1. W2MoSi4Ge2 (C2, monoclinic): DFT (LDA) volume of the unit cell (Z = 2) 246.4 Å³, volume per atom 13.69 Å³
2. CsRb3AuICl2 (Pm): MACE-MPA-0+D3(BJ) (machine-learned potential) volume of the unit cell 328.9 Å³, number of formula units Z 1
3. Cs3Sc2Br9 (P-3m1, trigonal): DFT-PBE volume of the unit cell (Z = 1) 516.3 Å³, volume per atom 36.88 Å³
4. TaSiC2 (P3m1, trigonal): DFT-PBEsol volume of the unit cell (Z = 3) 146.2 Å³
5. Y3VO6 (R3, rhombohedral): DFT-PBEsol volume of the unit cell (hexagonal axes, Z = 3) 388.1 Å³
6. KLi2CeSb2 (P-3m1): r²SCAN+rVV10 volume of the unit cell 170.2 Å³, number of atoms in the cell 6
7. BiSbTe3 (R3m, rhombohedral): rev-vdW-DF2 volume of the unit cell (hexagonal axes) 507.4 Å³, number of atoms in the cell 15, volume per atom 33.83 Å³
8. BaSrHf2O6 (P4/mmm, tetragonal): SevenNet-0 (machine-learned potential) volume of the unit cell 145.1 Å³, number of formula units Z 1, volume per atom 14.51 Å³
9. chalcopyrite CuAlS2 (I-42d): PBE+D3(BJ) volume of the unit cell 289.6 Å³, number of formula units Z 4
10. Nb2SnC MAX phase: vdW-DF3-opt2 volume of the unit cell 126.4 Å³, number of formula units Z 2
11. LuInSn2 (P4/nmm, tetragonal): r²SCAN+SOC volume of the unit cell 196.1 Å³, number of atoms in the cell 8, volume per atom 24.51 Å³
12. InGa2N3 (P63mc): DFT-PBEsol volume of the unit cell (Z = 2) 152.3 Å³
13. Mg4SiGe (P4/mmm, tetragonal): PET-OMat-S (machine-learned potential) volume of the unit cell 130.2 Å³, number of formula units Z 1, volume per atom 21.70 Å³
14. fcc Ir: DFT (LDA) volume of the unit cell 55.36 Å³, number of atoms in the cell 4
15. PtTaNbS4Se2 (Cm, monoclinic): DFT (LDA) volume of the unit cell 338.3 Å³, number of atoms in the cell 18, volume per atom 18.79 Å³
16. AuAsCO (P21/m, monoclinic): HSE06+D3(BJ) volume of the unit cell 165.0 Å³, number of atoms in the cell 8